Simulation summary

r²SCAN predicts that ZnSiN2 (zinc silicon nitride) (P41212) has a shear modulus of 108 GPa and a Young's modulus of elasticity of 277 GPa.

MS1 predicts that a neutral Al-site vacancy (VAl) in CrPt2Al (P4/mmm) (vs. pure elements, 32 atoms/cell) (remark: doubtful: it includes the strain energy of another functional's geometry) has a formation energy E_f of 3.15 eV.

r²SCAN gives Rb3NaW2O8 (P-3m1) a ratio of bulk modulus to shear modulus of 1.79, a longitudinal speed of sound of 3.20 km s⁻¹, a vt of 1.81 km s⁻¹, a Debye sound velocity vD of 2.01 km s⁻¹, a Debye temperature of 227 K and a minimum lattice contribution to the thermal conductivity of 0.54 W m-1 K-1.

r²SCAN gives V2FePt3 (010) (Cmmm) (top layer VPt, then FePt) a directionally averaged tensile surface stress of 2.6 N/m.

r2SCAN+U predicts that Fr2NaCeBr6 (Fm-3m) has a cerium 5d occupation number per atom of 1.7, a cerium 4f occupation number per atom of 1.2, a band center ε_4f − E_VBM of occupied Ce states of -0.17 eV, a bromine 4p occupation number per atom of 5.6 and a band center ε_4p − E_VBM of occupied Br states of -2.34 eV.

evGW0@r2SCAN gives Cd3HgTe4 (Pm) a theoretical E_gap of 1.05 eV. Measurements on Cd0.75Hg0.25Te (alloy, F-43m) find an optical gap of 1.03 eV (film, electrodeposited, annealed at 300 C, optical absorption).

r2SCAN with HSE06 band edges gives interstitial Bi (Bi_i) in Bi2Si2O7 (C2/m) (at the chemical potential limit most favorable to the defect) (remark: further charges may be stable) a formation energy ΔEf with the Fermi level at the center of the bandgap of 2.02 eV.

r²SCAN predicts that Au substituting for Hg in HgZn2S2Se (P3m1) (1 in 4) (remark: doubtful: the moment doesn't fit the electron count, so bands are partly filled on this k-mesh) has a total magnetization of the cell of 0.778 μ_B and a highest spin moment of any atom of 0.182 μ_B.

r²SCAN gives YNiSi2 (R-3m) an average Y Bader charge of 1.64 e, an average Ni Bader charge of -0.85 e and an average Si Bader charge of -0.39 e.

GGA-PBEsol predicts that ZrTi6C2N5 (Cm) (ε_[010] = -2%, uniaxial) has a theoretical E_gap of 0.00 eV.

r²SCAN predicts that Co64Zr17B12Fe7 amorphous alloy (remark: a learned potential made the glass) has a density d of 7.96 g cm⁻³.

r²SCAN predicts that YAg2 (Imma) has an absorption cross section per unit volume of a small sphere in water from 400 to 700 nm of 33 μm²/μm³ and an absorption cross section per unit volume of a small sphere in water from 700 to 1350 nm of 3.8 μm²/μm³.

r²SCAN gives KLi2AsO4 (I-42m) an O-site Vzz of 12.1 ×10²¹ V/m², an electric field gradient asymmetry η at the oxygen nucleus of 0.24, an abs(CQ) for O of 7.49 MHz and a maximum oxygen nuclear quadrupole resonance (NQR) frequency of 2.22 MHz.

r²SCAN predicts that Ti2Rh5Al (Pbam) has a smallest unscreened plasma frequency for any polarisation direction of 2.06 eV, an ωp (maximum over directions) of 3.35 eV, a plasma frequency for light polarized along a of 3.35 eV, a plasma frequency for light polarized along b of 2.06 eV, a c-axis plasma energy ħω_p of 3.28 eV and an rms Fermi velocity of 2.92 10⁵ m/s.

r²SCAN gives the 119Sn Mössbauer spectrum of In8GaSn6 (R-3) an isomer shift at Sn nuclei (CaSnO3 or SnO2 standard) of 2.74 mm/s, a quadrupolar splitting for Sn of -0.22 mm/s, a Sn-site Vzz of 2.55 ×10²¹ V/m² and an electric field gradient asymmetry η at the tin nucleus of 0.60.

r2SCAN+rVV10 shifted to the HSE06 gap gives C8H9BrO2 (Pnma) a real part of the refractive index for E ∥ a at 589 nm of 1.77, a RI at 589 nm (along b) of 1.89 and a n (E ∥ c, λ = 589 nm) of 1.77.

r²SCAN gives BaTiP2S8 (P-3) (+1.5% biaxial strain parallel to (0001)) a frequency of the lowest Γ-point optical mode (negative values denote imaginary frequencies) of 49.92 1/cm.

r2SCAN+rVV10 gives K2NbCl6 (potassium hexachloroniobate(IV)) (P4/mnc) a net magnetic moment μ of 0.11 μ_B/atom.

r2SCAN+rVV10 predicts that C13H19NO4 (P21) has an electron effective mass m* of 10.00 mₑ.

PBE0 gives a C–C defect pair (CO–CO) in alpha-quartz silica (P3221) (remark: the host may rearrange around C_O–C_O(+2)) an association energy for (C_O-C_O) (q = +2) from C_O (q = 0) + C_O (q = +2) (isolated defects minus complex) of 4.91 eV.

r²SCAN gives AgZnF6 (P-31c) a mh* (ab plane) of 2.8 mₑ and a hole effective mass along the c axis of 2.4 mₑ.

GGA-PBEsol predicts that Y2Co3RuSi2Ge2 (Pm) (SL with (m, n) = (2, 2)) has a formation energy of -0.78 eV per atom.

r²SCAN gives CmSF (P4/nmm) an energy above hull (E_hull) of 0.0 meV atom⁻¹, an atomisation energy per atom of 5.74 eV per atom, a ρ_calc of 9.39 g cm⁻³, a net magnetic moment of 0.00 μB per formula unit and a heat of formation with spin-orbit effects included of -3.174 eV per atom.

r²SCAN predicts that Mg4Rh5Sn (P4/mmm) has a Rh 4d PDOS at EF (states/eV/Rh atom) of 0.42, a Sn 5s PDOS at EF (states/eV/Sn atom) of 0.011 and a Sn 5p PDOS at EF (states/eV/Sn atom) of 0.15.